Computed values

HSE06 run on PrAuGe (P63mc, #186) finished: undoped electrical conductivity over relaxation time at room temperature = 89 ×10¹⁸ per Ω m s, undoped electrical conductivity over relaxation time at 600 K = 93 ×10¹⁸ per Ω m s, undoped electrical conductivity over relaxation time at 900 K = 99 ×10¹⁸ per Ω m s
HSE06 + spin-orbit coupling run on BiInSe3 (Cmc21, #36) finished: intrinsic σ/τ along the a axis at 600 K = 8.2e-05 ×10¹⁸ per Ω m s, intrinsic σ/τ along the a axis at 900 K = 0.0078 ×10¹⁸ per Ω m s, intrinsic σ/τ along b at 600 K = 3.9e-05 ×10¹⁸ per Ω m s, intrinsic σ/τ along b at 900 K = 0.0029 ×10¹⁸ per Ω m s, σcc/τ at zero doping and T = 600 K = 4.2e-05 ×10¹⁸ per Ω m s, σcc/τ at zero doping and T = 900 K = 0.0037 ×10¹⁸ per Ω m s
r²SCAN + spin-orbit coupling run on La4O4Se2S (Amm2, #38) finished: undoped electrical conductivity over relaxation time at 900 K = 8.7e-05 ×10¹⁸ per Ω m s
r²SCAN + spin-orbit coupling run on ordered BaTe0.5Se0.5 (R-3m, #166) finished: intrinsic σ/τ along the a axis at 900 K = 0.00013 ×10¹⁸ per Ω m s, σcc/τ at zero doping and T = 900 K = 0.00011 ×10¹⁸ per Ω m s
r²SCAN + spin-orbit coupling run on ThCu2Si2 (I4/mmm, #139) (remark: The undoped crystal's own electrons and holes change the coefficient by 10 μV/K or more up to 10²¹ per cm³ at 300 K, up to 10²¹ at 600 K and up to 10²¹ at 900 K, and the second set's often at heavier doping and lower temperature too. Those values, of which some even have their sign reversed, hang on the overlap, and on giving electrons and holes the same relaxation time. r2SCAN can close a real gap) finished: intrinsic σ/τ along the a axis at room temperature = 310 ×10¹⁸ per Ω m s, intrinsic σ/τ along the a axis at 600 K = 310 ×10¹⁸ per Ω m s, intrinsic σ/τ along the a axis at 900 K = 310 ×10¹⁸ per Ω m s, σcc/τ at zero doping and T = 300 K = 170 ×10¹⁸ per Ω m s, σcc/τ at zero doping and T = 600 K = 190 ×10¹⁸ per Ω m s, σcc/τ at zero doping and T = 900 K = 200 ×10¹⁸ per Ω m s
HSE06 + spin-orbit coupling run on Te2Se (R3m, #160) finished: intrinsic σ/τ along the a axis at room temperature = 0.00083 ×10¹⁸ per Ω m s, intrinsic σ/τ along the a axis at 600 K = 0.15 ×10¹⁸ per Ω m s, intrinsic σ/τ along the a axis at 900 K = 1.2 ×10¹⁸ per Ω m s, σcc/τ at zero doping and T = 300 K = 0.00047 ×10¹⁸ per Ω m s, σcc/τ at zero doping and T = 600 K = 0.077 ×10¹⁸ per Ω m s, σcc/τ at zero doping and T = 900 K = 0.59 ×10¹⁸ per Ω m s
HSE06 + spin-orbit coupling run on SnAs4Se7 (P-3m1) finished: intrinsic σ/τ along the a axis at room temperature = 0.0014 ×10¹⁸ per Ω m s, intrinsic σ/τ along the a axis at 600 K = 0.16 ×10¹⁸ per Ω m s, intrinsic σ/τ along the a axis at 900 K = 0.86 ×10¹⁸ per Ω m s
r²SCAN + spin-orbit coupling run on BaAgAuSiTe4 (C2, #5) (remark: The undoped crystal's own electrons and holes change the coefficient by 10 μV/K or more up to 10¹⁸ per cm³ at 300 K, up to 10¹⁹ at 600 K and up to 10¹⁹ at 900 K, and the second set's often at heavier doping and lower temperature too. Those values hang on the gap, and on giving electrons and holes the same relaxation time. r2SCAN usually makes a gap too narrow. HSE06 gives these bands a gap of 0.44 eV) finished: intrinsic conductivity per unit relaxation time (σ/τ) along the best-conducting principal axis at room temperature = 0.020 ×10¹⁸ per Ω m s, intrinsic conductivity per unit relaxation time (σ/τ) along the best-conducting principal axis at T = 600 K = 0.52 ×10¹⁸ per Ω m s, intrinsic conductivity per unit relaxation time (σ/τ) along the best-conducting principal axis at T = 900 K = 1.9 ×10¹⁸ per Ω m s, undoped electrical conductivity over relaxation time along the second principal axis at room temperature = 0.013 ×10¹⁸ per Ω m s, undoped electrical conductivity over relaxation time along the second principal axis at 600 K = 0.40 ×10¹⁸ per Ω m s, undoped electrical conductivity over relaxation time along the second principal axis at 900 K = 1.5 ×10¹⁸ per Ω m s